Simulation summary

- Sb4Se3Te3 in C2/m: MACE-MPA-0 (machine-learned potential) volume of the unit cell 639.0 Å³, number of formula units Z 2, volume per atom 31.95 Å³
- Ni2MnSc in Fm-3m: r2SCAN volume of the unit cell (Z = 4) 224.2 Å³, volume per atom 14.01 Å³
- tetrataenite (FeNi): PBEsol volume of the unit cell 21.51 Å³, number of formula units Z 1
- B11 CuTi: PBEsol volume of the unit cell 55.31 Å³, number of formula units Z 2, volume per atom 13.83 Å³